DFT results

## Cs2 F6 Pb1 (P$\bar{3}$m1), 3 GPa
r²SCAN results
remark: without LO-TO splitting
highest-frequency Γ mode without LO–TO splitting: 517 cm-1

## amorphous indium-germanium-selenium (13 at.% In, 16 at.% Ge and 71 at.% Se)
r2SCAN with HSE06's shift results
remark: a learned potential made the glass
index of refraction (n) for 1550 nm light: 2.582

## N1 O5 Sc1 Y2 Zr1 (P1)
HSE results
calculated band gap: 4.7 eV

## Pt1 Te1 (R3m)
optB88-vdW results
ΔH$_{f}$: -0.1 eV atom⁻¹

## As5 Br4 Ga5 H5 I1 (Pmn2$_{1}$)
r2SCAN+rVV10 with independent particles and HSE06's gap results
Abbe no.: 9.8
variation of the optical absorption onset with polarisation: 0.83 eV
electronic contribution to the relative permittivity at the independent-particle level: 5.28
theoretical maximum solar cell efficiency for a film 500 nm thick: 6.3 %
abs. coeff. (589 nm): 0.00 per μm

## Se8 Sn2 Zr3 (C2/m), F atom occupying a Se lattice site, atomic position 4i: 0.38, 0, 0.56
r2SCAN+rVV10 with HSE06 band edges results
E(0/+) - E$_{VBM}$: 0.90 eV
E$_{CBM}$ - E(0/+): 0.00 eV

## Cl4 Cs2 Yb1 (I4/mmm)
r²SCAN results
lattice parameter along the a axis: 5.313 angstrom
c-axis length: 17.27 angstrom
volumetric mass density: 3.955 g/cm^3
⟨d$_{NN}$⟩: 2.897 angstrom
mean Cl NN distance: 2.674 angstrom

## Na3 O8 Pd3 Rh1 (C2/m)
r²SCAN results
average volume per atom: 12 A^3/atom